Simulation summary

Formula; Symmetry; Case; Method; Film thickness measured between the outermost atomic centers [Å]; Shortest nearest-neighbor distance [Å]
K2MnH6 (1 1 0); Fm-3m; 5.7 Å film; HSE06; 4.779; 1.633